Computed values

InSe (indium(II) selenide) (space group Pnnm, no. 58) / r²SCAN / volume 27.7 Å³ per atom